{"compound": "Cu₂Au₃Al", "space_group": "Cmmm, orthorhombic", "method": "DFT-r2SCAN", "wavelength at the reflectance minimum [nm]": 460, "reflectance R(λ_dip) [%]": 50}
{"compound": "BaPd₂GeSb", "space_group": "P4/nmm, tetragonal", "method": "DFT-r2SCAN", "wavelength at the reflectance minimum [nm]": 460, "reflectance R(λ_dip) [%]": 21}
{"compound": "Mg₅Pd₆Sn", "space_group": "Cmmm, orthorhombic", "method": "DFT-r2SCAN", "wavelength at the reflectance minimum [nm]": 410, "reflectance R(λ_dip) [%]": 38}
{"compound": "MgIr₂Zn₆", "space_group": "R3̄m, rhombohedral", "method": "DFT-r2SCAN", "wavelength at the reflectance minimum [nm]": 500, "reflectance R(λ_dip) [%]": 39}